Calculated properties

Crystal & Space group & Theory & Result \\
\hline
monoclinic Hg₄B₆O₁₁ & C2 & r2SCAN+rVV10 & unit cell volume 531.3 Å³; number of formula units Z 2; volume per atom 12.65 Å³ \\
B1 GdN & - & BEEF-vdW & unit cell volume (Z = 4) 126.0 Å³ \\
WCrCuAl5 & P4/mmm & SevenNet-l3i5 (machine-learned potential) & unit cell volume 114.3 Å³; number of formula units Z 1 \\
orthorhombic Hg₂BeTe₃ & Imm2 & PET-OMat-S (machine-learned potential) & unit cell volume (12 atoms) 377.1 Å³ \\
trigonal CaBiAsO₆ & P312 & hybrid DFT (HSE06) & unit cell volume (9 atoms) 118.1 Å³ \\
monoclinic SrSi(PO₄)₂ & C2/m & DFT (r2SCAN) & unit cell volume 280.1 Å³; number of formula units Z 2; volume per atom 11.67 Å³ \\
rhombohedral Zr₄SeS₇ & R3m & hybrid DFT (HSE06) & unit cell volume (hexagonal axes) 865.5 Å³; number of formula units Z 3 \\
wurtzite LiCl & - & DFT (r2SCAN) & unit cell volume (4 atoms) 81.76 Å³; volume per atom 20.44 Å³ \\
orthorhombic NaBaCuSe₂ & Fddd & DFT (r2SCAN) & unit cell volume (Z = 16) 1954 Å³ \\
tetragonal V₆WRu & P4/mmm & DFT (PBEsol) & unit cell volume 106.0 Å³; number of formula units Z 1 \\
rhombohedral CrFeCu₄Ge₂ & R-3m & PET-OMat-S (machine-learned potential) & unit cell volume (hexagonal axes) 318.5 Å³; number of formula units Z 3; volume per atom 13.27 Å³ \\
tetragonal BaCoRhGe₂ & I-4m2 & DFT (PBEsol) & unit cell volume (Z = 2) 196.9 Å³ \\
monoclinic Ba₂Sc₂Au₂Te₅Se & Pm & hybrid DFT (HSE06) & unit cell volume (12 atoms) 363.6 Å³ \\
tetragonal Ni₉CuGe₂ & P4/mmm & DFT (r2SCAN) & unit cell volume 131.3 Å³; number of atoms in the cell 12; volume per atom 10.94 Å³ \\
triclinic Hf₃ZrO₈ & P1 & DFT (PBEsol) & unit cell volume 136.5 Å³; number of formula units Z 1; volume per atom 11.37 Å³ \\
orthorhombic SrPtH₄ & Immm & DFT (r2SCAN) & unit cell volume (12 atoms) 147.9 Å³ \\